DFT results

| crystal | symmetry | functional | shortest interatomic distance d_min [angstrom] |
|---|---|---|---|
| BaSr5O6 | #12 | hybrid DFT (HSE06) | 2.532 |
| AuAsTe | #12 | DFT (r2SCAN) | 2.490 |
| Nb2Te | C2/m | DFT (r2SCAN) | 2.774 |